Calculated properties

Within r2SCAN, SrSiH [R-3m] is found to have a nearest-neighbour Si–Si distance of 2.45 angstrom and a distance between the nearest strontium and hydrogen atoms of 2.49 angstrom.
Within r²SCAN+rVV10, RbBi2Br7 [P-1] is found to have a distance between the nearest bismuth and bromine atoms of 2.66 angstrom and a distance between the nearest rubidium and bromine atoms of 3.65 angstrom.
Within r2SCAN, Ba3CaRh2O9 [P-3m1] is found to have a distance between the nearest rhodium and oxygen atoms of 1.90 angstrom, a distance between the nearest calcium and oxygen atoms of 2.24 angstrom and a distance between the nearest barium and oxygen atoms of 2.88 angstrom.
Within r2SCAN, LaFeRhSi$_{2}$ [I-4m2] is found to have a distance between the nearest iron and silicon atoms of 2.38 angstrom, a distance between the nearest rhodium and silicon atoms of 2.38 angstrom and a distance between the nearest lanthanum and silicon atoms of 3.21 angstrom.
Within r²SCAN+rVV10, GdUTe$_{6}$ [Amm2] is found to have a nearest-neighbour Te–Te distance of 3.08 angstrom, a distance between the nearest gadolinium and tellurium atoms of 3.22 angstrom and a distance between the nearest uranium and tellurium atoms of 3.22 angstrom.
Within r2SCAN, Sc$_{2}$BiSe [R3m] is found to have a distance between the nearest scandium and selenium atoms of 2.73 angstrom and a distance between the nearest scandium and bismuth atoms of 2.98 angstrom.
Y$_{6}$CmO$_{12}$ [R-3] was studied in r2SCAN, where its Cm–O nearest-neighbor distance equals 2.09 angstrom and its distance between the nearest yttrium and oxygen atoms equals 2.21 angstrom.
Sc2V2O7 [Fd-3m] was studied in r²SCAN+U, where its distance between the nearest vanadium and oxygen atoms equals 1.91 angstrom and its distance between the nearest scandium and oxygen atoms equals 2.10 angstrom.
Li₂AgSiF₈ [Cmmm, #65] was studied in r2SCAN, where its distance between the nearest silicon and fluorine atoms equals 1.68 angstrom, its distance between the nearest lithium and fluorine atoms equals 2.00 angstrom and its distance between the nearest silver and fluorine atoms equals 2.01 angstrom.
IrPtZn$_{5}$ [P4/mmm] was studied in r2SCAN, where its distance between the nearest iridium and zinc atoms equals 2.54 angstrom, its nearest-neighbour Zn–Zn distance equals 2.61 angstrom and its distance between the nearest platinum and zinc atoms equals 2.64 angstrom.
Ba$_{3}$Si$_{2}$N$_{4}$ [Imma] was studied in r2SCAN, where its distance between the nearest silicon and nitrogen atoms equals 1.72 angstrom and its distance between the nearest barium and nitrogen atoms equals 2.79 angstrom.
Within r2SCAN, RbSr$_{2}$Nb$_{3}$O$_{10}$ [P4/mmm] is found to have a distance between the nearest niobium and oxygen atoms of 1.76 angstrom, a distance between the nearest strontium and oxygen atoms of 2.62 angstrom and a distance between the nearest rubidium and oxygen atoms of 3.16 angstrom.
Within r2SCAN, ordered Ba$_{0.5}$Ca$_{0.5}$Ni$_{2}$Ge [P-6m2] is found to have a distance between the nearest nickel and germanium atoms of 2.38 angstrom, a distance between the nearest calcium and nickel atoms of 2.79 angstrom and a distance between the nearest barium and nickel atoms of 3.14 angstrom.
Within r²SCAN+U, AcCrO3 [Pm-3m] is found to have a distance between the nearest chromium and oxygen atoms of 1.97 angstrom and a distance between the nearest actinium and oxygen atoms of 2.79 angstrom.
Within r²SCAN+rVV10, ZrSnO$_{3}$ [R-3] is found to have a distance between the nearest zirconium and oxygen atoms of 2.09 angstrom and a distance between the nearest tin and oxygen atoms of 2.15 angstrom.
MgCN$_{2}$ [P6$_{3}$/mmc] was studied in r2SCAN, where its distance between the nearest carbon and nitrogen atoms equals 1.22 angstrom and its distance between the nearest magnesium and nitrogen atoms equals 2.20 angstrom.